Computed values

| formula | space group | functional | remark | result |
|---|---|---|---|---|
| MoRe3Se2Te6 | P3m1 | rVV10 | another spin order may be lower | total spin moment per formula unit 1.62 μB |
| P2HCl2F3 | P1 | r2SCAN+D4 | - | net magnetic moment 0.00 μB/formula unit |
| Cu5C2S | P-1 | r2SCAN | - | total spin moment 0.00 μB per formula unit |
| ScBeB | P63/mmc | r2SCAN | - | net moment 0.00 μB/formula unit |